First-principles data

Within r²SCAN, barium titanium sulfide (BaTi4S8) (space group R-3m) (remark: metallic, and in good metals electrons carry most of the heat) is found to have a ratio of bulk modulus to shear modulus of 1.56, a longitudinal sound velocity vL of 5.03 km/s, a vt of 2.96 km/s, an average elastic wave velocity vm of 3.28 km/s, a TD of 338 K and a minimum lattice thermal conductivity κ_min of 0.73 W/m·K.